Calculated properties

NiNb₈PTe₈ in P422 / r2SCAN+rVV10 / surface energy for the energetically favored orientation and termination 0.10 J m⁻² / work function of the most stable termination of the lowest-energy surface 4.75 eV